Calculated properties

O₇SbVZr (P2₁) was studied in r2SCAN+rVV10, where its total spin moment equals 0.00 μB/formula unit. Cu₂Ge₂Te₃ (P3₂) was studied in r2SCAN+rVV10, where its total spin moment equals 0.00 μB/formula unit. Within r2SCAN meta-GGA, sudburyite (PdSb) is found to have a total spin moment of 0.00 μB/formula unit. Bi₄Li₆Na₅ (P4̄3m) was studied in r2SCAN meta-GGA, where its total spin moment equals 0.00 μB/formula unit. Within r2SCAN meta-GGA, GdFeO3-type BiMnO₃ (remark: the magnetic order is undecided) is found to have a total spin moment of 4.0 μB/formula unit. Within r2SCAN meta-GGA, CoNi₂Ru₂ (Immm) (remark: another spin order may be lower) is found to have a total spin moment of 2.94 μB/formula unit. Within r2SCAN meta-GGA, Li₃MnPt₄Sn₄ (P4̄3m) (remark: not the ground state) is found to have a total spin moment of 3.93 μB/formula unit. Mg4Si2O7(OH)2·H2O (Imm2) was studied in r2SCAN+rVV10, where its total spin moment equals 0.00 μB/formula unit. Within DFT (PBE), NaHgAs (P63/mmc) is found to have a total spin moment of 0.00 μB/formula unit. Within r2SCAN+U, Ag₂F₈NiSn (P2/m) is found to have a total spin moment of 0.00 μB/formula unit. KSe₂ (I4/mcm) was studied in r2SCAN+rVV10 (remark: the magnetic order is undecided), where its total spin moment equals 0.2 μB/formula unit. Ba4Sr12LaAsS16 (I4/m) was studied in r2SCAN+rVV10, where its total spin moment equals 0.00 μB/formula unit. Within r2SCAN meta-GGA, O₄TaTi (Cmmm) is found to have a total spin moment of 0.88 μB/formula unit. Within DFT-LDA, CuFeNiPt (I4̄m2) is found to have a total spin moment of 3.81 μB/formula unit. RhSmZn (Pnma) was studied in r2SCAN meta-GGA (remark: 4f moments left out), where its total spin moment equals 0.00 μB/formula unit. Within r2SCAN meta-GGA, spinel Cr₂Se₄Zn is found to have a total spin moment of 6.00 μB/formula unit. LaCoBr (P-3m1) was studied in r2SCAN meta-GGA (remark: the magnetic order is undecided), where its total spin moment equals 1.10 μB/formula unit. Within HSE06 hybrid DFT, Nb2TiVO8 (Cmmm) (remark: another spin order may be lower) is found to have a total spin moment of 3.0 μB/formula unit. Cu4AgAu3 (I4/mmm) was studied in r2SCAN meta-GGA, where its total spin moment equals 0.00 μB/formula unit. Within DFT (PBEsol), AgBiI₂O (P2₁/m) is found to have a total spin moment of 0.00 μB/formula unit. Within r2SCAN meta-GGA, Co₅Cu₇ (Cmmm) (remark: another spin order may be lower) is found to have a total spin moment of 9.22 μB/formula unit. MnO₆Os₂ (P312) was studied in r2SCAN+U, where its total spin moment equals 4.80 μB/formula unit. Ba2Hg (I4/mmm) was studied in DFT (PBEsol), where its total spin moment equals 0.00 μB/formula unit. Within r2SCAN meta-GGA, Ba₂O₉SrTi₃ (Cmm2) is found to have a total spin moment of 0.00 μB/formula unit.